DFT results

Sr2ScNbO6 in Fm-3m
functional: HSE06 hybrid DFT
minimum optical phonon frequency ω_min at the Γ point (imaginary modes negative): -147.7 cm⁻¹

AlCuZr4 in P-6m2, No. 187
functional: r2SCAN, from the optical spectrum
conduction-electron plasma energy: 2.65 eV

BaPt3In2 in P6/mmm
functional: r2SCAN meta-GGA
remark: metallic, and in good metals electrons carry most of the heat
ratio of bulk modulus to shear modulus: 2.21
longitudinal sound velocity: 3.83 km s⁻¹
transverse elastic wave velocity vt: 2.04 km s⁻¹
average sound velocity: 2.28 km s⁻¹
T_Debye: 243 K
minimum phonon thermal conductivity: 0.57 W/(m·K)

ZrCe3Rb3Se8 in R-3m, No. 166
functional: r2SCAN+rVV10
average Bader volume per Rb atom: 29.0 Å3
average Bader volume per Ce atom: 21.5 Å3
average Bader volume per Zr atom: 13.9 Å3
average Bader volume per Se atom: 39.4 Å3

VTiMnSe2S2 in Cm, No. 8
functional: r2SCAN meta-GGA
calculated minimum direct band gap: 0.58 eV

CdTe(110)/GeF2(011) interface
functional: r2SCAN+rVV10 with HSE06 band edges
VBM of CdTe relative to GeF2: 2.16 eV
CBM of CdTe relative to GeF2: -1.69 eV

Au2LuLaO6 in R32, No. 155
functional: SevenNet-l3i5 (machine-learned potential)
formation energy per atom: -1.58 eV per atom

Ag4Hf3 in I4/mmm, No. 139
functional: r2SCAN meta-GGA
magnetic moment: 0.00 μB/atom

CuTiF6 in P-1
functional: r2SCAN and HSE06
centre of the most intense infrared absorption band: 515 cm⁻¹
highest infrared intensity among the vibrational modes: 1099 km/mol
IR intensity summed over all modes: 3933 km/mol
maximum polar-mode LO frequency ωLO: 756 cm⁻¹

W2EuNaO8 in I-4, No. 82
functional: r2SCAN shifted to the HSE06 gap
refractive index for 589 nm light polarised normal to the c axis: 2.02
index of refraction along c at a wavelength of 589 nm: 1.97

Pt5Pd7 in C2/m, No. 12
functional: r2SCAN meta-GGA
unscreened intraband plasma energy: 6.25 eV
smallest principal Drude plasma energy ħω_p: 4.99 eV
localised surface plasmon Q factor (−ε1/ε2) for 633 nm light: 1.3
total solar absorptance of an opaque surface: 19 %
fraction of daylight transmitted by a 10-nm-thick film: 22 %
hyperbolic bandwidth: 0.00 eV

MgZnSn2Sb4 in I-4
functional: DFT-LDA
mean atomic volume: 31.7 A^3/atom

Ni5P6O22 in P21/c, No. 14
functional: r2SCAN+U
single-crystal elastic constant C46: -6.8 GPa

ZnCa2NAs in P4/mmm, No. 123
functional: rev-vdW-DF2
D(E) averaged from about 0.4 eV below to about 0.4 eV above EF: 0.115 states/eV per atom

Hg2Ge2P3Sb in C2, No. 5, keeping the Hg2Ge2P3As lattice
functional: DFT (PBEsol)
minimum optical phonon frequency ω_min at the Γ point (imaginary modes negative): 25.77 cm⁻¹

AlRhY in Pnma, No. 62
functional: phonons alone in r2SCAN, at 300 K
r2SCAN electron mean free path at 300 K, including any spin-orbit correction: 4.3 nm
phonon-limited electrical resistivity at 300 K (r2SCAN, including any spin-orbit correction): 45.39 μΩ cm

3R-MoS2, point defect P_S, Wyckoff 3a (0, 0, 0.42), at the chemical potential limit that most favors the defect
functional: r2SCAN+rVV10 with HSE06 band edges
defect formation energy at the valence band maximum (q = 0): 1.27 eV
defect formation energy at the valence band maximum (q = -1): 1.35 eV

GdSI in Pmmn, No. 59
functional: r2SCAN+rVV10 and HSE06
high-frequency dielectric constant ε∞: 4.42
lattice contribution to the static dielectric constant: 4.65
RI: 2.10
birefringence magnitude: 0.203
reflectance in the transparent region below the gap: 0.126
electronic part of the polarisability (αel): 13.3 Å³ per formula unit

La5Si2Te in Fmmm, neutral La vacancy (site 2 of 3), 32-atom cell, from the pure elements
functional: DFT (PBEsol)
ΔEf: 1.46 eV

Tl2NiInF6 in Fm-3m
functional: r2SCAN+U
opposite-spin valence band edge below the VBM: 3.53 eV
E_CBM(opposite spin) − E_CBM: 0.92 eV

Al2Ir3Ti in P-3m1, No. 164, neutral point defect V_Ti
functional: r2SCAN meta-GGA
vacancy-induced Δμ_tot: -4.02 μ_B

ZnAgPS2O2 in C2, No. 5
functional: SevenNet-l3i5 (machine-learned potential)
polycrystalline shear wave velocity: 1.894 km s⁻¹
Debye temperature derived from elastic moduli: 238.2 K

amorphous Ge35Sb8Se57
functional: r2SCAN with HSE06's shift
remark: a learned potential made the glass; this method failed a lab check: Tauc gap, between like materials
calculated Tauc gap: 1.339 eV

Mg4Zn3Sb2O12 in C2/c
functional: r2SCAN meta-GGA
shear elastic modulus: 73.2 GPa
E-modulus: 188 GPa
Poisson's ratio σ: 0.28
density: 5.16 g/cc
B: 145 GPa
universal anisotropic index: 0.54

K2Sb3S6 in C2/m, No. 12
functional: r2SCAN+rVV10
mean atomic volume: 27.0 A^3/atom

Cu2MgO4 in I41/a, C on O's site
functional: HSE06 hybrid DFT
trap level Et − Ev (0/+1): 1.56 eV
trap depth Ec − Et (0/+1): 0.56 eV

YPSe3S in P-1, No. 2
functional: r2SCAN+rVV10
energy cost of exfoliation per unit area (ΔE_exf): 14.4 meV Å⁻²
exfoliation energy: 54 meV/atom
single-layer ionisation potential: 6.31 eV
E_vac − E_CBM (monolayer): 4.49 eV

Pnma CoB(210) on Cmcm TiSi2(010)
functional: r2SCAN+rVV10
work of separation: 3.95 J/m2
shortest interatomic distance across the interface: 2.15 Å
contact potential difference Φ(CoB) − Φ(TiSi2): 1.71 eV

SnMo3Nb3Si in R3, No. 146
functional: r2SCAN meta-GGA
single-crystal elastic constant C15: 0.3 GPa

La2Si2O7(011)/MgSe(100) interface
functional: r2SCAN+rVV10 with HSE06 band edges
VBM of La2Si2O7 relative to MgSe: -3.26 eV
CBM of La2Si2O7 relative to MgSe: 1.16 eV

PtCs2H4 in P42/mnm, No. 136
functional: r2SCAN meta-GGA
rms atomic displacement of cesium per Cartesian direction at 298 K: 0.187 Å
rms atomic displacement of platinum per Cartesian direction at 298 K: 0.162 Å
rms atomic displacement of hydrogen per Cartesian direction at 298 K: 0.232 Å

SrHgSn in P63mc
functional: PBEsol with spin–orbit coupling
plasma energy ħω_p along a: 1.8 eV
ωp (E ∥ c): 1.1 eV